## monoclinic InAuSr3 (C2/m)
r2SCAN results
EFG tensor eigenvalue V_zz for In: 8.02 ×10²¹ V/m²
η_Q(In): 0.23
In NQCC (absolute value): 150 MHz
highest ν_NQR(In): 24.8 MHz

## tetragonal CdBaPF (P4/nmm), at 300 K
r2SCAN results
frequency ω at which the normalized cumulative κ_L of 100 nm grains reaches 50%: 59 cm-1
frequency ω at which the normalized cumulative κ_L of 100 nm grains reaches 90%: 117 cm-1

## trigonal In2AuNi2 (P3m1)
r2SCAN results
300 K lattice-scattering resistivity in the basal plane: 8.302 μΩ·cm
phonon-limited electrical resistivity ρ_c at 300 K: 20.72 μΩ·cm
λ: 0.303
electronic MFP λ_e (T = 300 K): 10.54 nm

## rhombohedral MoMg3O6 (R3)
r2SCAN results
dE_g/dT at 300 K: -0.94 meV/K
band gap ZPR: -719 meV
band gap renormalization at 300 K: -853 meV
E_g(300 K) − E_g(0 K): -134 meV
average electronic dielectric constant: 4.30

## α-Sm2S3 (Pnma)
HSE06 results
remark: 4f levels left out
calculated smallest direct band-gap energy E_g,dir: 1.51 eV
calculated electronic band gap E_g with SOC included: 1.44 eV
experimental value: band gap 1.71 eV (orthorhombic)

## rhombohedral Zn2CdMg2O5 (R3m)
PET-OMat-S (machine-learned potential) results
min. optical phonon freq. at Γ (imag. as negative): 49.57 cm-1
orientation-averaged phonon thermal conductivity at 300 K: 18.14 W/m·K
κ_L perpendicular to c at 300 K: 23.38 W/m·K
mean κ_lat of the monoisotopic crystal at T = 300 K: 19.38 W/m·K

## monoclinic RuMg2Ag3O6 (C2/m)
r2SCAN results
Ru NQCC (absolute value): 33.7 MHz
highest ν_NQR(Ru): 9.44 MHz

## tetragonal Ag2PdF (P4/mmm)
r2SCAN results
DOS(E_F): 0.22 per eV per atom

## orthorhombic IrNbHf2O8 (Cmm2)
PBEsol results
formation energy per atom: -2.67 eV atom⁻¹

## orthorhombic SnCoMn2 (Imm2), Ca as a dilute alloying solute
r2SCAN results
remark: it replaces Co
enthalpy of dissolution per solute atom at saturation: 2.41 eV
volume change ΔV: 21.4 Å³ per solute atom

## monoclinic C7H16B9N (Cc)
r²SCAN+rVV10 results
EFG tensor eigenvalue V_zz for N: -2.84 ×10²¹ V/m²
η_Q(N): 0.56
N NQCC (absolute value): 1.40 MHz
highest ν_NQR(N): 1.25 MHz

## LaMg4Ag2 (P42/mnm)
r2SCAN results
NN Mg–Ag separation: 2.76 Å
NN La–Ag separation: 3.27 Å

## Zn2Si2SbAs3 (C2), O on Sb's site
r²SCAN with HSE06 band edges results
zero-phonon line (ZPL) for electron capture at q = 0: 0.78 eV
Franck–Condon relaxation energy on electron trapping by the 0 charge state: 0.94 eV

## tetragonal Ga4Au3Sr2Si (P-4m2)
r2SCAN results
average Bader volume per Sr atom: 18.7 Å3
average Bader volume per Au atom: 27.3 Å3
average Bader volume per Ga atom: 17.2 Å3
average Bader volume per Si atom: 21.9 Å3

## beta-As2Te3 (R-3m)
r²SCAN+rVV10 results
energy above the hull (EAH): 17 meV/atom
E_coh: 2.72 eV atom⁻¹
density ρ: 6.24 g/cc
formation energy per atom including spin-orbit coupling: 0.013 eV atom⁻¹
experimental value: As2Te3 (C2/m): cohesive energy 2.64 eV per atom (heats of formation); As2Te3 (monoclinic, C2/m): density 6.25 g/cm³, formation enthalpy -37.7 kJ/mol (298.15 K)

## tetragonal B5N4As (I-4)
GFN1-xTB (tight binding) results
volume: 7.3 A^3/atom